DFT results

formula & space group & system & method & remark & result & experiment \\
\hline
orthorhombic Ag5Au6In & Immm, no. 71 & - & r²SCAN & - & Re εr at 633 nm wavelength -15; imaginary permittivity ε″ at 633 nm 4.4 & - \\
monoclinic Mg5NiO6 & C2/m, no. 12 & - & PET-OMat-S (machine-learned potential) & without LO-TO splitting & highest-frequency Γ mode without LO–TO splitting 548 cm-1 & - \\
orthorhombic Ag3Ga5 & Pmm2, no. 25 & - & r²SCAN & - & shortest Ga–Ga bond length 2.82 Å; minimum Ag–Ga interatomic distance 2.85 Å & - \\
β-Ga2O3(100)/Pt3Pb interface & - & - & r2SCAN with HSE06 band edges & this method failed its lab check & n-SBH 0.66 eV; p-SBH 3.52 eV & - \\
tetragonal BaRh2P4 & I4/mmm, no. 139 & - & r²SCAN & - & formation enthalpy -0.9 eV per atom & - \\
tetragonal Hf5Te4 & I4/m, no. 87 & substitutional Ag impurity at the Hf site (AgHf) (13-fold site), 1 out of 15 & N12 & - & DOS within ~0.4 eV of EF 0.627 states/eV per atom & - \\
trigonal PbNiPuO6 & P-31c, no. 163 & - & r2SCAN+U & - & average Bader volume of Pb 14.2 Å3; average Bader volume of Ni 8.5 Å3; average Bader volume of Pu 13.6 Å3; average Bader volume of O 12.8 Å3 & - \\
glassy Al0.61Ba0.39OxNy (N/(N+O) = 0.17) & - & - & r2SCAN+rVV10 & a learned potential made the glass & specific mass 4.27 g/cc & - \\
orthorhombic Nb2Co3Ir3 & Amm2, no. 38 & - & r²SCAN & - & largest sphere-integrated spin magnetisation 1.48 μ_B & - \\
tetragonal Li6MoN4 & P42/nmc, no. 137 & - & r²SCAN & - & electron polaron coupling constant α 2.00; electron polaron binding energy 174 meV; electron-polaron mass m_pol 2.9 m_e; hole Fröhlich coupling constant 1.96; E_bind of the hole polaron 169 meV; hole effective mass including the polaron correction 2.7 m_e & - \\
orthorhombic CdZn7Se2Te6 & Pmm2, no. 25 & +1.6% biaxial strain parallel to (010) & optB88-vdW & - & calculated direct gap Eg,dir 0.828 eV & - \\
orthorhombic V3In & Cmmm, no. 65 & - & r²SCAN & - & volume 15 Å³/atom & - \\
valentinite-structured Sb2O3(100) covered by Au(111) & - & - & r2SCAN+rVV10 & this method failed a lab check: a work of adhesion's change between two substrates & Young's contact angle 127 degrees & - \\
C7H8S & P21 & +1.2% biaxial strain in the (010) plane & EV93 & - & electron band mass 1.77 m_e & - \\
melt-quenched amorphous B6Co82Fe5Zr7 & - & - & r²SCAN & a learned potential made the glass; some cells are partly ordered; this method failed its lab check & phonon thermal conductivity at room temperature 0.91 W/mK & - \\
full-Heusler Ni2ZrSn & - & - & HSE06 & - & calculated electronic band gap 0.0 eV & band gap = 0 eV (Heusler, a metal, no gap) \\